Simulation summary

Formula & Symmetry & System & Theory & Remark & Result \\
\hline
Ca2AgCuAs2 & P-6m2, hexagonal & - & PBEsol & - & frequency of the lowest Γ-point optical mode (negative values denote imaginary frequencies) -25.44 cm⁻¹ \\
L21 TiCo2Al & - & +3.6% biaxial strain in the (001) plane, other dimensions held & r2SCAN & - & frequency of the lowest Γ-point optical mode (negative values denote imaginary frequencies) 201.7 cm⁻¹ \\
Ga2TeS4 & C2/m, monoclinic & - & PET-MAD-S 1.6+D3(BJ) (machine-learned potential) & - & frequency of the lowest Γ-point optical mode (negative values denote imaginary frequencies) 49.58 cm⁻¹ \\
Mo2GaC & P-6m2, hexagonal & - & HSE06 & - & frequency of the lowest Γ-point optical mode (negative values denote imaginary frequencies) 120.1 cm⁻¹ \\
AlZn3 & R-3m, rhombohedral & +1.5% biaxial strain in the (0001) plane & PBEsol & - & frequency of the lowest Γ-point optical mode (negative values denote imaginary frequencies) 96.39 cm⁻¹ \\
MgCd5S2Te4 & P3m1, trigonal & at 3 GPa & PET-OMAD-S (machine-learned potential) & - & frequency of the lowest Γ-point optical mode (negative values denote imaginary frequencies) 16.73 cm⁻¹ \\
VFeRhPt & Pmmm, orthorhombic & +0.5% uniaxial strain along [001] & PET-OMat-S (machine-learned potential) & - & frequency of the lowest Γ-point optical mode (negative values denote imaginary frequencies) 97.04 cm⁻¹ \\
Na2MgZnAs2 & P-4m2 & - & PET-OMat-S (machine-learned potential) & - & frequency of the lowest Γ-point optical mode (negative values denote imaginary frequencies) 70.88 cm⁻¹ \\
LiSc2NbO6 & R3, rhombohedral & +4.5% biaxial strain in the (0001) plane & MACE-MPA-0 (machine-learned potential) & - & frequency of the lowest Γ-point optical mode (negative values denote imaginary frequencies) 136.1 cm⁻¹ \\
LaSc2In & P4/mmm, tetragonal & - & PBEsol & - & frequency of the lowest Γ-point optical mode (negative values denote imaginary frequencies) 85.50 cm⁻¹ \\
TaV2SiC4 & P3m1, trigonal & - & HSE06 & - & frequency of the lowest Γ-point optical mode (negative values denote imaginary frequencies) 79.56 cm⁻¹ \\
Zr3ScCd4 & I4mm, tetragonal & on the lattice of Zr3ScAu4 & r2SCAN & - & frequency of the lowest Γ-point optical mode (negative values denote imaginary frequencies) 58.11 cm⁻¹ \\
Sn2PtS3Te3 & P3m1, trigonal & - & r2SCAN+rVV10 & - & frequency of the lowest Γ-point optical mode (negative values denote imaginary frequencies) 16.07 cm⁻¹ \\
Si-III & - & - & LDA & - & frequency of the lowest Γ-point optical mode (negative values denote imaginary frequencies) 153.1 cm⁻¹ \\
ZnSnS2 & C2/m & - & PBEsol & - & frequency of the lowest Γ-point optical mode (negative values denote imaginary frequencies) -114.7 cm⁻¹ \\
TiPtZnIn & F-43m, cubic & - & PBEsol & - & frequency of the lowest Γ-point optical mode (negative values denote imaginary frequencies) 99.27 cm⁻¹ \\
Sr2TeBr2 & R-3m, rhombohedral & - & HSE06+D3 & - & frequency of the lowest Γ-point optical mode (negative values denote imaginary frequencies) 53.21 cm⁻¹ \\
Ti4Ga3Hg & I4/mmm, tetragonal & on the lattice of Ti4Cu3Hg & HSE06 & - & frequency of the lowest Γ-point optical mode (negative values denote imaginary frequencies) 106.0 cm⁻¹ \\
RuPt2Al4 & R-3m, rhombohedral & -1% uniaxial strain along [0001] & PET-OMAD-S (machine-learned potential) & - & frequency of the lowest Γ-point optical mode (negative values denote imaginary frequencies) 96.58 cm⁻¹ \\
Hf2Co3Al & P6_3/mmc, hexagonal & - & PBEsol & - & frequency of the lowest Γ-point optical mode (negative values denote imaginary frequencies) 51.50 cm⁻¹ \\
InAlBP3 & P3m1, trigonal & on the lattice of InAlBAs3 & HSE06 & - & frequency of the lowest Γ-point optical mode (negative values denote imaginary frequencies) 78.38 cm⁻¹ \\
HfTe & P-6m2, hexagonal & - & GAM & doubtful: it relaxed to a cell whose proportions differ from the given one's by over 8% & frequency of the lowest Γ-point optical mode (negative values denote imaginary frequencies) 168.2 cm⁻¹ \\
L12 Mn3Ge & Pm-3m & +1% biaxial strain in the (001) plane & HSE06 & doubtful & frequency of the lowest Γ-point optical mode (negative values denote imaginary frequencies) 146.4 cm⁻¹ \\
MgLiVO4 & Cmcm, orthorhombic & - & PET-OMAD-S+D3(BJ) (machine-learned potential) & - & frequency of the lowest Γ-point optical mode (negative values denote imaginary frequencies) 104.0 cm⁻¹ \\
Cs2AuH5 & I4mm, tetragonal & - & PBEsol+D3 & - & frequency of the lowest Γ-point optical mode (negative values denote imaginary frequencies) 50.36 cm⁻¹ \\
Hg8S6TeSe & Pm & - & Stillinger-Weber (force field) & - & frequency of the lowest Γ-point optical mode (negative values denote imaginary frequencies) 48.12 cm⁻¹ \\
CdSiN2 & I-42d, tetragonal & at 15 GPa & r2SCAN & - & frequency of the lowest Γ-point optical mode (negative values denote imaginary frequencies) 135.2 cm⁻¹; average electronic part of the relative permittivity 5.185; directionally averaged long-wavelength refractive index 2.277; optical anisotropy Δn (ne − no) -0.058 \\
GaAl2P3 & P3m1, trigonal & - & PBEsol & - & frequency of the lowest Γ-point optical mode (negative values denote imaginary frequencies) 79.85 cm⁻¹; average lattice thermal conductivity at 300 K 44.89 W/(m K); phonon thermal conductivity κph in the plane normal to c at 300 K 50.70 W/(m K); c-axis κ_lat at 300 K 33.28 W/(m K); isotropic average of the lattice thermal conductivity tensor at 300 K in the absence of isotopic disorder 45.91 W/(m K) \\
SnSTe & C2/m, monoclinic & +1.6% biaxial strain in the (100) plane & rVV10 & - & frequency of the lowest Γ-point optical mode (negative values denote imaginary frequencies) 50.65 cm⁻¹ \\
FePt & P4/nmm, tetragonal & - & SevenNet-0 (machine-learned potential) & doubtful: it relaxed to a cell whose proportions differ from the given one's by over 8% & frequency of the lowest Γ-point optical mode (negative values denote imaginary frequencies) 45.28 cm⁻¹ \\
YRh2Sn & I4/mmm, tetragonal & - & r2SCAN & - & frequency of the lowest Γ-point optical mode (negative values denote imaginary frequencies) 120.1 cm⁻¹ \\
ordered Hf0.25Zr0.25Ti0.5Si & Pm, monoclinic & - & PET-OMat-S (machine-learned potential) & - & frequency of the lowest Γ-point optical mode (negative values denote imaginary frequencies) 133.9 cm⁻¹ \\